Simulation summary

DFT (r2SCAN) gives double perovskite Sr2TmRuO6 a max. spin moment in a sphere (excl. 4f moments) of 1.59 μB, an avg. spin splitting (VBM − 1 eV to VBM) of 0.012 eV, an avg. spin splitting (CBM to CBM + 1 eV) of 0.007 eV and an energy of the lowest competing magnetic order relative to the lowest altermagnetic order of -0.9 meV per magnetic atom. DFT (r2SCAN) gives Sm2PtGe2 [C2/m] a formation energy of -1.1 eV per atom. DFT (r2SCAN) gives ErPdAs [P63/mmc] a cell volume per atom of 19 A^3/atom. DFT (r2SCAN) predicts that Mg5TiIn2 [No. 38] has a N_3d(EF) of Ti in states/(eV·Ti atom) of 1.12, a N_5s(EF) of In in states/(eV·In atom) of 0.036 and a N_5p(EF) of In in states/(eV·In atom) of 0.37. DFT (r2SCAN) gives LiLu2Ir [No. 225] a volume-normalized absorption cross section of a small nanosphere in water (400–700 nm) of 18 μm²/μm³ and a volume-normalized absorption cross section of a small nanosphere in water (700–1350 nm) of 9.3 μm²/μm³. DFT (r2SCAN) gives Mg(OH)F [Pnma] (at 300 K) a 90% thermal conductivity accumulation frequency at 100 nm grain size of 283 cm^-1. DFT (r2SCAN) predicts that La5Pd2Al3 [Cmcm] has a N_5d(EF) of La in states/(eV·La atom) of 0.90, a N_4f(EF) of La in states/(eV·La atom) of 0.094, a N_4d(EF) of Pd in states/(eV·Pd atom) of 0.19 and a N_3p(EF) of Al in states/(eV·Al atom) of 0.51. r2SCAN+rVV10 predicts that tetragonal Co2B(101)/orthorhombic CsO(011) (remark: this method failed a lab check: work of separation) has an interface separation energy of 0.49 J/m². DFT (r2SCAN) predicts that the (211) facet of Ti2AgBe2 [No. 127] has a work function φ of 4.2 eV. r2SCAN+rVV10 predicts that a-As18S82 (at.%) (remark: a learned potential made the glass; its conductivities tend to be high) has a Cahill-Watson-Pohl minimum thermal conductivity at T = 300 K of 0.31 W/(m·K), a κ_min (Cahill-Pohl, high-T limit) of 0.31 W/(m·K), a longitudinal acoustic velocity of 2.44 km s⁻¹ and a transverse speed of sound of 1.30 km s⁻¹. r2SCAN with spin–orbit coupling gives Mn2TaSi [No. 225] a m_orb(Mn) for M ∥ a of 0.025 μB and a m_orb(Ta) for M ∥ a of -0.019 μB. hybrid DFT (HSE06) gives Sr3PtO6 [R-3] a calculated minimum direct band gap of 0.71 eV. DFT (r2SCAN) gives Be2Si2As3P [No. 5] (at 300 K) a cutoff frequency for 50% of the phonon heat transport of 79 cm^-1 and a cutoff frequency for 90% of the phonon heat transport of 139 cm^-1. r2SCAN+rVV10 predicts that Pd3Te8 [No. 148] has a magnetic moment per atom of 0.0 μB per atom. DFT (r2SCAN) gives Sr8In2Sn [No. 12] a total ms (with SOC) of 1.85 μB per formula unit. DFT (r2SCAN) predicts that Ba3B6O11(OH)2 [Pc] has an electron Fröhlich coupling constant of 4.05, an electron polaron binding energy of 216 meV, a polaron-renormalized electron effective mass of 2.2 m_e, a Fröhlich polaron coupling constant for holes of 9.53 and a mean polar LO phonon energy of 50 meV. r2SCAN+rVV10 shifted to the HSE06 gap predicts that PuSI [No. 59] has a calculated excess of the optical onset over the energy gap of 0.69 eV, an energy at which direct absorption first reaches 10 per micrometre of 2.41 eV, a direct absorption coefficient at 589 nm of 0.023 per μm and a photovoltaic efficiency limit of a 0.5 μm film from direct optical transitions of 10.6 %. r2SCAN with spin–orbit coupling predicts that holes in Ba3CaSn2O6 [P-3m1] has a largest ratio of power factor to scattering time at 300 K of 3.9 ×10¹⁰ W/(m K² s), a largest ratio of power factor to scattering time at 600 K of 9.6 ×10¹⁰ W/(m K² s) and a largest ratio of power factor to scattering time at 900 K of 15 ×10¹⁰ W/(m K² s). DFT (PBEsol) gives Cd2SnSiP4 [No. 82] (remark: doubtful) a ⟨ε∞⟩ of 11.81, a κl,avg (300 K) of 11.68 W/(m·K), a lattice contribution to the thermal conductivity normal to the c axis at 300 K of 12.13 W/(m·K), a c-axis κ_lat at 300 K of 10.78 W/(m·K), an average κL at 300 K (isotopically pure) of 12.11 W/(m·K) and a static refractive index n(0) averaged over directions of 3.437. DFT (r2SCAN) predicts that Sc3MgAu2 [Pmc21] has a number of 3d electrons per scandium atom in filled states of 1.9, a DOS-weighted average of E − EF over occupied Sc 3d states of -1.75 eV, a number of 5d electrons per gold atom in filled states of 9.5 and a DOS-weighted average of E − EF over occupied Au 5d states of -5.32 eV. DFT (r2SCAN) gives Sc2RhCuIn4 [No. 38] a CIELAB lightness of 75, a colour parameter a* of 3, a b* of -2 and a CIELAB chroma C* of 3. DFT (r2SCAN) gives silver indium diselenide [No. 166] a density of states N(E) averaged over approximately EF ± 0.4 eV of 0.258 states/eV per atom. DFT-LDA gives C26H18Se2 [P-1] (at 2 GPa) (remark: doubtful) an electron effective mass of 5.46 m_e. hybrid DFT (HSE06) predicts that Fe(BF4)F [No. 15] has a magnitude of the largest Fe magnetic moment within atomic spheres of 3.39 μB.